* Cs₂F₆Pt (P3̄m1): HSE06 volume of the unit cell 177.4 Å³, number of atoms in the cell 9, volume per atom 19.71 Å³
* CsCu₄S₃ (P4/mmm): PBEsol volume of the unit cell 144.4 Å³, number of formula units Z 1, volume per atom 18.04 Å³